First-principles data

Formula & Symmetry & Case & Functional & Result \\
\hline
C14H14N4O4 & P-1, triclinic & P = 0.5 GPa & LDA & calculated band gap 1.44 eV \\
CaZn2WN4 & Pmn21 & - & r²SCAN & compression modulus 131 GPa \\